DFT results

Y5GaBi2 [Pbam, #55] by r2SCAN+rVV10 => states at Fermi level with spin-orbit coupling 0.58 per eV per atom
Mo2TeSe3 [P3m1, #156] by AMSET without the carriers' screening of phonons (r2SCAN's bands fitted to HSE06's, with spin-orbit coupling) => Seebeck coefficient with 10¹⁹ holes per cm³ at 300 K by AMSET 366 μV/K, rate at which polar phonons scatter holes in the pure crystal at 300 K 5.2 per ps, share of polar phonons in the pure crystal's scattering of holes at 300 K 38 %
Y4AgSe2S [P2/m, #10] by r2SCAN => states at the Fermi level 0.60 per eV per atom
Hf3NbRh2 [P4/mmm, #123] by PBEsol => volume 17.6 Å³ per atom
Hf3Ti3NiSb2 [P-62m], (10-10) surface, ending in Hf over Sb by r2SCAN => surface energy 1.61 J/m²
Sc5MgRh6 [Immm] by r2SCAN => plasma frequency 4.34 eV, rms Fermi velocity 6.75 ×10⁵ m/s, resistivity times mean free path 18.9 ×10⁻¹⁶ Ω m², lowest plasma frequency 4.06 eV, highest plasma frequency 4.72 eV, resistivity times mean free path along best axis 17.0 ×10⁻¹⁶ Ω m²
Zn2Se3O8 [C2/c, #15] by r2SCAN => hole mass (at 6° from [10−1]) 5.1 m_e, hole mass (along b) 8.9 m_e, hole mass (along [101]) 15 m_e
MgFeP [P4/nmm] by r2SCAN => mean Bader charge (Mg) 1.64 e, mean Bader charge (Fe) 0.27 e, mean Bader charge (P) -1.91 e